{"formula": "Al3La2SrO9", "sg": "P-3m1, trigonal", "xc": "r2SCAN, harmonic", "ratio of the lowest phonon gap's upper edge to its lower (1 if there is no gap) by r2SCAN": 1, "zero-point energy by r2SCAN [meV per atom]": 66.3, "vibrational entropy at 298 K by r2SCAN [J/(mol K)]": 280}
{"formula": "PdNiAs", "sg": "P4/nmm, tetragonal", "xc": "r²SCAN", "energy above hull [meV/atom]": 26, "cohesive energy [eV/atom]": 4.18, "states at Fermi level [per eV per atom]": 0.77, "unenhanced Sommerfeld coefficient [mJ/(mol K²)]": 5.43, "density [g/cm³]": 9.44, "experiment": "PdNiAs (majakite): density = 10.42 g/cm³ (X-ray density)"}
{"formula": "iron monoboride (FeB)", "sg": "Cmcm, orthorhombic", "case": "shear strain of +2.25% between the [100] and [001] directions", "xc": "PBEsol+DMFT", "electronic heat capacity coefficient γ [mJ/(mol K²)]": 28.88, "experiment": "unstrained FeB (Pnma): Sommerfeld coefficient = 10.33 mJ/(mol K²)"}
{"formula": "Ga2Cu2Y", "sg": "P4/nmm, tetragonal", "xc": "r²SCAN", "energy above hull [meV/atom]": 1, "cohesive energy [eV/atom]": 4.00, "states at Fermi level [per eV per atom]": 0.45, "unenhanced Sommerfeld coefficient [mJ/(mol K²)]": 5.35, "density [g/cm³]": 7.03}
{"formula": "Ga2AgCuCa", "sg": "I-4m2, tetragonal", "xc": "r²SCAN", "energy above hull [meV/atom]": 71, "cohesive energy [eV/atom]": 3.20, "states at Fermi level [per eV per atom]": 0.46, "unenhanced Sommerfeld coefficient [mJ/(mol K²)]": 5.40, "density [g/cm³]": 6.11}
{"formula": "Ti4C2AsTe", "sg": "P-6m2", "xc": "r²SCAN", "energy above hull [meV/atom]": 84, "cohesive energy [eV/atom]": 5.80, "states at Fermi level [per eV per atom]": 0.43, "unenhanced Sommerfeld coefficient [mJ/(mol K²)]": 8.08, "density [g/cm³]": 6.12, "formation energy with spin-orbit coupling [eV/atom]": -0.909}
{"formula": "Ga3Cu7Ca2", "sg": "P2/m, monoclinic", "xc": "r²SCAN", "energy above hull [meV/atom]": 0.0, "cohesive energy [eV/atom]": 3.58, "states at Fermi level [per eV per atom]": 0.43, "unenhanced Sommerfeld coefficient [mJ/(mol K²)]": 12.1, "density [g/cm³]": 6.54}
{"formula": "B1 cadmium(II) sulfide (CdS)", "xc": "r2SCAN+rVV10, harmonic, at constant volume", "harmonic heat capacity at 298 K by r2SCAN [J/(mol K)]": 47.4, "experiment": "CdS (P63mc): heat capacity = 48.7 J/(mol K) (298 K)"}
{"formula": "Al2ZnAgLa", "sg": "I-4m2, tetragonal", "xc": "r²SCAN", "energy above hull [meV/atom]": 39, "cohesive energy [eV/atom]": 3.51, "states at Fermi level [per eV per atom]": 0.37, "unenhanced Sommerfeld coefficient [mJ/(mol K²)]": 4.40, "density [g/cm³]": 5.83}
{"formula": "AlCuPtMg", "sg": "F-43m, cubic", "xc": "r²SCAN", "energy above hull [meV/atom]": 44, "cohesive energy [eV/atom]": 4.36, "states at Fermi level [per eV per atom]": 0.28, "unenhanced Sommerfeld coefficient [mJ/(mol K²)]": 2.64, "density [g/cm³]": 8.96, "formation energy with spin-orbit coupling [eV/atom]": -0.630}
{"formula": "RhIrTi2Sb2", "sg": "P-4m2, tetragonal", "xc": "r²SCAN", "mean linear thermal expansion coefficient at 300 K [10⁻⁶/K]": 6.750, "mean Grüneisen parameter at 300 K": 1.646, "heat capacity at constant pressure at 300 K [J/(mol K)]": 140.70, "entropy at 298.15 K [J/(mol K)]": 183.90}
{"formula": "CoFeGe4", "sg": "I4/mcm, tetragonal", "xc": "r²SCAN", "energy above hull [meV/atom]": 201, "cohesive energy [eV/atom]": 4.03, "states at Fermi level [per eV per atom]": 0.37, "unenhanced Sommerfeld coefficient [mJ/(mol K²)]": 5.22, "density [g/cm³]": 7.81}